Calculated properties

r2SCAN with HSE06 band edges gives a nitrogen-on-sulfur substitution in RbLiHfS3 (space group Cmcm) (site 8f at 0 0.38 0.54) a (2+/+) level relative to the valence band maximum of 0.46 eV, a (2+/+) level's depth below the conduction band minimum of 2.05 eV, a (+/−) level relative to the valence band maximum of 0.80 eV and a (+/−) level's depth below the conduction band minimum of 1.71 eV.

r2SCAN+rVV10 with HSE06 band edges predicts that a magnesium monovacancy in MgHgCd2S4 (space group I-42m) (remark: further charges may be stable) has a (4+/2+) level relative to the valence band maximum of 0.10 eV, a (4+/2+) level's depth below the conduction band minimum of 2.11 eV, a (2+/0) level relative to the valence band maximum of 0.73 eV, a (2+/0) level's depth below the conduction band minimum of 1.49 eV, a (0/2−) level relative to the valence band maximum of 1.21 eV and a (0/2−) level's depth below the conduction band minimum of 1.00 eV.

DFT-HSE06 predicts that a tungsten-on-niobium substitution in cubic double perovskite strontium aluminum niobate (remark: further charges may be stable) has a (+/0) level relative to the valence band maximum of 3.47 eV, a (+/0) level's depth below the conduction band minimum of 1.04 eV, a (0/−) level relative to the valence band maximum of 4.05 eV and a (0/−) level's depth below the conduction band minimum of 0.47 eV.

DFT-HSE06 gives an indium-on-silicon substitution in glassy Si4N2O5 (mean over sites) (remark: this method failed its lab check in oxides; a learned potential made the glass; HSE06 spreads holes too much in silica) a (0/−) level relative to the valence band maximum of 1.12 eV, a (0/−) level's depth below the conduction band minimum of 4.33 eV, a (−/2−) level relative to the valence band maximum of 5.28 eV and a (−/2−) level's depth below the conduction band minimum of 0.17 eV.

r2SCAN with HSE06 band edges gives a phosphorus-on-sulfur substitution in CuNbS3 (space group Pnma) (site 4c at 0.28 0.25 0.4) a (0/−) level relative to the valence band maximum of 0.04 eV and a (0/−) level's depth below the conduction band minimum of 0.97 eV.

DFT-r2SCAN predicts that Mg on Si's site next to interstitial H in β-Si3N4 (space group P63/m) has a (0/−) level relative to the valence band maximum of 0.24 eV and a (−/3−) level relative to the valence band maximum of 3.99 eV.

r2SCAN with HSE06 band edges gives a nitrogen-on-selenium substitution in PtSnSe (space group Pca2_1) a (0/−) level relative to the valence band maximum of 0.39 eV and a (0/−) level's depth below the conduction band minimum of 0.25 eV.

DD-RSH-CAM gives Nb on Mo's site in RbMoO3(IO3) (space group Pna21) a (0/−) level relative to the valence band maximum of 2.42 eV and a (0/−) level's depth below the conduction band minimum of 2.71 eV.